[PBEsol, Reuss's bound at 300 K] Nd₂Zn₆Ge₃ (neodymium zinc germanide) (space group No. 189): BR (300 K, PBEsol) = 82.2 GPa
[PBEsol, Reuss's bound at 300 K] Y₄Cr₂NbSbO₁₄ (space group No. 5): BR (300 K, PBEsol) = 170.6 GPa